First-principles data

Crystal, Symmetry, Functional, Elongation of the equilibrium morphology, Flatness of the Wulff polyhedron, Wulff-averaged surface energy [J/m²], 5 nm particle formation energy [eV/atom], Equilibrium crystal shape (ECS) sphericity Ψ
MnFe₃Si₄, R3, r2SCAN, 1, 1.01, 1.969, -0.113, 0.96